Compound; Theory; Remark; Energy of N2's fragments side by side in r2SCAN [eV]
(110)-oriented Heusler Cu2HfAl surface; r2SCAN; on (110), next to Al, Cu and Hf; -2.97